HSE06 gives monoclinic PdH2S4O14 (space group No. 14) a high-frequency dielectric constant ε_∞ of 2.64, an index of refraction of 1.63, an optical birefringence of 0.035, a sub-bandgap reflectance of 0.057 and an electronic dipole polarizability of 21.3 Å³ per formula unit.
r2SCAN predicts that YBiF6 (space group Fm-3m) has a hull distance of 117 meV atom⁻¹, a cohesion energy of 4.89 eV per atom, a theoretical density of 3.90 g/cm³ and an E_form (SOC) of -3.354 eV per atom.
r2SCAN gives Y6ZrO12 (space group R-3) a theoretical density of 5.17 g/cm³ and a cohesion energy of 6.98 eV per atom.
r2SCAN gives η-carbide Co6W6C a B_0 of 293 GPa.
r2SCAN gives monoclinic Al4Ga2Hf3 (space group No. 12) an absorption cross section per particle volume (C_abs/V) for a small sphere immersed in water, 400 to 700 nm of 11 μm²/μm³ and an absorption cross section per particle volume (C_abs/V) for a small sphere immersed in water, 700 to 1350 nm of 4.7 μm²/μm³.
HSE06 predicts that triclinic Mn3Co3Sb2O16 (space group No. 1) has a calculated smallest direct gap of 2.64 eV and a calculated band gap with SOC of 2.56 eV.
HSE06 predicts that conduction electrons in half-Heusler BiPtHo has a S at carrier concentration 1e+18 cm⁻³ and T = 900 K of 40 μV/K, a S at carrier concentration 1e+19 cm⁻³ and T = 900 K of 9 μV/K and a S at carrier concentration 1e+20 cm⁻³ and T = 900 K of -117 μV/K.
r2SCAN gives TaAsO4 (space group Pc) an enthalpy of formation of -2.27 eV per atom.
r2SCAN predicts that CuPdSe (space group C2/m) has an elastic constant C46 of -5.4 GPa.
Boltzmann equation in r2SCAN+rVV10 predicts that tetragonal In2GeSe (space group No. 122) has a fraction of the phonon thermal conductivity carried by interband tunneling at room temperature (r2SCAN BTE) of 2.00 %, a highest-to-lowest directional ratio of lattice thermal conductivity κ_l at room temperature obtained by solving the BTE with r2SCAN force constants of 1.06, a lowest directional κ_L at room temperature (r2SCAN, phonon BTE) of 6.15 W/(m K), a mean phonon Γ/ω at room temperature (r2SCAN BTE) of 1.60 % and a κ_l,avg (300 K, phonon BTE, r2SCAN) of 6.38 W/(m K).
r2SCAN gives La2ZnSi3 (space group Fmmm) a DOS at the Fermi level of 0.22 per eV per atom.
r2SCAN+rVV10 with HSE06 band edges predicts that Li on Mg's site in MgCdZn2Se4 (space group I-42m) (in the growth that favours it most) (remark: further charges may be stable) has an E_form at the VBM (q = +1) of 1.01 eV, an E_form at the VBM (q = 0) of 0.95 eV and an E_form at the VBM (q = -1) of 1.35 eV.